At the r2SCAN meta-GGA level, Na₄Zn₂Sn₃O₁₀ in Cm shows a volume of the conventional unit cell of 472.3 Å³ and a number of atoms in the cell of 38.
According to DFT-LDA, ZrTiAs₂ in P3̄m1 has a volume of the conventional unit cell of 144.0 Å³ and a number of atoms in the cell of 8.
At the HSE06 hybrid DFT level, ScZrN in P6̄m2 shows a volume of the conventional unit cell (6 atoms) of 94.82 Å³.
At the HSE06 hybrid DFT level, NaLi₂Zr₃Rh₃Sn₃ in Imm2 shows a volume of the conventional unit cell (24 atoms) of 406.9 Å³.
According to rigid-ion Morse (force field), CaZn3O4 in P-43m has a volume of the conventional unit cell (8 atoms) of 105.0 Å³.
According to DFT (PBEsol), Cd₃Zn₂Se₂S₂Te in Imm2 has a volume of the conventional unit cell (20 atoms) of 505.1 Å³.
At the r2SCAN+rVV10 level, NaLaRuSi in P4/nmm shows a volume of the conventional unit cell (Z = 2) of 202.6 Å³.
According to r2SCAN meta-GGA, L21 LaAu₂In has a volume of the conventional unit cell (Z = 4) of 373.4 Å³.
At the r2SCAN+U level, BaSrMn₂O₆ in Fm3̄m shows a volume of the conventional unit cell of 458.4 Å³ and a number of atoms in the cell of 40.
At the r2SCAN meta-GGA level, Ag₇SeS₂F₂ in Imm2 shows a volume of the conventional unit cell of 481.2 Å³ and a number of formula units Z of 2.
According to DFT (PBEsol), CoFe in R3̄m has a volume of the conventional unit cell (hexagonal axes) of 64.83 Å³ and a number of atoms in the cell of 6.
At the LDA+U level, Sr₂CoZnO₂S₂ in P3m1 shows a volume of the conventional unit cell (8 atoms) of 141.8 Å³.
According to DFT (PBEsol), HfZr₃Mn₈ in P3m1 has a volume of the conventional unit cell (12 atoms) of 164.5 Å³.
According to WC, AuB₂ in P6/mmm has a volume of the conventional unit cell (Z = 1) of 32.29 Å³.
According to r2SCAN meta-GGA, NaSn(AsO₄)(CO₃) in P2₁ has a volume of the conventional unit cell (22 atoms) of 316.6 Å³.
According to r2SCAN meta-GGA, Mg₂Pd₅Pb in P4/mmm has a volume of the conventional unit cell of 131.1 Å³, a number of formula units Z of 1 and a volume per atom of 16.39 Å³.
At the GFN1-xTB (tight binding) level, AuCu₅Cl₆ in R3 shows a volume of the conventional unit cell (hexagonal axes) of 787.5 Å³ and a number of atoms in the cell of 36.
According to CHGNet 0.3.0 (machine-learned potential), Pt₄Cu in I4/m has a volume of the conventional unit cell of 150.2 Å³, a number of atoms in the cell of 10 and a volume per atom of 15.02 Å³.
At the DFT (PBEsol) level, ZrNiBe₄ in P6̄m2 shows a volume of the conventional unit cell of 64.20 Å³, a number of atoms in the cell of 6 and a volume per atom of 10.70 Å³.
At the HISS level, NiAu₃ in I4/mmm shows a volume of the conventional unit cell (8 atoms) of 126.0 Å³ and a volume per atom of 15.75 Å³.
At the r2SCAN+SOC level, Lu₈O₈H₇F in R3m shows a volume of the conventional unit cell (hexagonal axes) of 846.7 Å³, a number of atoms in the cell of 72 and a volume per atom of 11.76 Å³.
According to r2SCAN meta-GGA, V₃Co₂₀B₆ in Fm3̄m has a volume of the conventional unit cell of 1117 Å³ and a number of formula units Z of 4.
At the PBE+D3(BJ) level, VS₂ (vanadium disulfide) in P3̄m1 shows a volume of the conventional unit cell (Z = 1) of 47.89 Å³ and a volume per atom of 15.96 Å³.
According to r2SCAN meta-GGA, La3Co2C3 in Cm has a volume of the conventional unit cell of 287.5 Å³ and a number of atoms in the cell of 16.
At the r2SCAN meta-GGA level, NbWAl₆ in Cmmm shows a volume of the conventional unit cell (Z = 2) of 244.5 Å³.
At the r2SCAN meta-GGA level, Hf3SeS2 in Cmcm shows a volume of the conventional unit cell of 425.3 Å³ and a number of formula units Z of 4.
At the vdW-DF2 level, La₂Ga₂TeSe₃ in Pm shows a volume of the conventional unit cell of 238.1 Å³ and a number of formula units Z of 1.
At the LDA+U level, SrV₂PdSe₈ in P3̄ shows a volume of the conventional unit cell (Z = 1) of 275.4 Å³ and a volume per atom of 22.95 Å³.
At the DFT (PBE) level, NiBe (nickel beryllide) in Pm3̄m shows a volume of the conventional unit cell of 17.83 Å³ and a number of atoms in the cell of 2.
According to DFT-LDA, BaTi₃S₆ in R3̄ has a volume of the conventional unit cell (hexagonal axes) of 661.5 Å³ and a number of atoms in the cell of 30.
According to r2SCAN meta-GGA, Cs₂NaYH₃F₃ in R3m has a volume of the conventional unit cell (hexagonal axes, Z = 3) of 571.2 Å³.
At the r2SCAN meta-GGA level, PrY7V8O32 in I-4 shows a volume of the conventional unit cell (96 atoms) of 1148 Å³.